Computed values

| crystal | symmetry | method | result |
|---|---|---|---|
| Cs2Na3(CN2)2(N3) | No. 42 | r2SCAN | unit cell volume 917.8 Å³; number of formula units Z 4; volume per atom 16.39 Å³ |
| Sr2Zn7Al | No. 115 | LDA | cell volume V (Z = 1) 186.9 Å³ |